DFT results

GaInAg2Te2Se2 (C2) was studied in r²SCAN+rVV10, where its total magnetic moment equals 0.00 μB/formula unit.

Ni4MnP (Pmn2_1) was studied in r²SCAN, where its total magnetic moment equals 5.08 μB/formula unit.

ZnRh6V5 (Immm) was studied in r²SCAN, where its total magnetic moment equals 0.00 μB/formula unit.

Os2B3 (Imm2) was studied in r²SCAN, where its total magnetic moment equals 0.00 μB/formula unit.

Within DFT-LDA, Au4VNb3 (I4/mmm) is found to have a total magnetic moment of 0.21 μB/formula unit.

Within HISS, SnMnF6 (P-1) is found to have a total magnetic moment of 0.00 μB/formula unit.

RuWB2 (Pmc2_1) was studied in r²SCAN, where its total magnetic moment equals 0.00 μB/formula unit.

Within r²SCAN, Nb4K5SbO15 (Cm) is found to have a total magnetic moment of 0.00 μB/formula unit.

Within r²SCAN+rVV10, SnGeF4 (P21) is found to have a total magnetic moment of 0.00 μB/formula unit.

Within r²SCAN, MgCN3H3 (P6_3/m) is found to have a total magnetic moment of 0.00 μB/formula unit.

Within PBE+U, Pb2MnO4 (P-421c) is found to have a total magnetic moment of 3.00 μB/formula unit.

CoWGe (P-62m) was studied in r²SCAN+rVV10 (remark: another spin order may be lower), where its total magnetic moment equals 1.53 μB/formula unit.

Within r²SCAN+U, VTiSc2O6 (R3) is found to have a total magnetic moment of 0.00 μB/formula unit.

Within r²SCAN, ZnCo2 (P-3m1) is found to have a total magnetic moment of 0.00 μB/formula unit.

Within r²SCAN, La5NSe4 (C2/m) is found to have a total magnetic moment of 0.00 μB/formula unit.

Within GGA-PBEsol, Rh2Co3Cr2V (C2/m) (remark: another spin order may be lower) is found to have a total magnetic moment of 0.96 μB/formula unit.

KNaAl2Te4 (I422) was studied in r²SCAN, where its total magnetic moment equals 0.00 μB/formula unit.

γ′-AlCu3 was studied in r²SCAN, where its total magnetic moment equals 0.00 μB/formula unit.

Al2InMn (I4/mmm) was studied in PBEsol+SOC (remark: other calculations of this phase find no net moment), where its total magnetic moment equals 1.92 μB/formula unit.

YF2 (I4/mmm) was studied in r²SCAN (remark: the magnetic order is undecided), where its total magnetic moment equals 0.79 μB/formula unit.

Within PBE+U, melilite-type CoCa2Si2O7 is found to have a total magnetic moment of 0.00 μB/formula unit.

Sn3LiNa2N3 (P31m) was studied in r²SCAN+rVV10, where its total magnetic moment equals 0.00 μB/formula unit.

Cd2RhMn (Fm-3m) was studied in DFT-LDA (remark: another spin order may be lower), where its total magnetic moment equals 3.57 μB/formula unit.

Al4Ni2BaLiO11 (R-3m) was studied in r²SCAN (remark: the magnetic order is undecided), where its total magnetic moment equals 1.00 μB/formula unit.